NaLiMnO3 (space group C2/m) | r²SCAN+U | principal EFG component V_zz at the Na site -1.27 ×10²¹ V/m² | EFG asymmetry parameter η at the Na site 0.38 | absolute value of the nuclear quadrupole coupling constant of sodium 3.19 MHz | highest Na NQR frequency 1.63 MHz | principal EFG component V_zz at the Mn site -1.30 ×10²¹ V/m² | EFG asymmetry parameter η at the Mn site 0.98
DyBi2O4Cl (space group #123) | r2SCAN | principal EFG component V_zz at the Bi site -25.7 ×10²¹ V/m² | EFG asymmetry parameter η at the Bi site 0.00 | absolute value of the nuclear quadrupole coupling constant of bismuth 262 MHz | highest Bi NQR frequency 43.7 MHz | principal EFG component V_zz at the O site 6.54 ×10²¹ V/m² | EFG asymmetry parameter η at the O site 0.95
ScPaTe4 (space group P2/m) | r²SCAN+rVV10 | principal EFG component V_zz at the Sc site -0.21 ×10²¹ V/m² | EFG asymmetry parameter η at the Sc site 0.56 | absolute value of the nuclear quadrupole coupling constant of scandium 1.11 MHz | highest Sc NQR frequency 0.231 MHz | principal EFG component V_zz at the Pa site -7.60 ×10²¹ V/m² | EFG asymmetry parameter η at the Pa site 0.73
AlTeS2 (space group #166) | r2SCAN | principal EFG component V_zz at the S site 5.45 ×10²¹ V/m² | EFG asymmetry parameter η at the S site 0.00 | absolute value of the nuclear quadrupole coupling constant of sulfur 9.14 MHz | highest S NQR frequency 4.57 MHz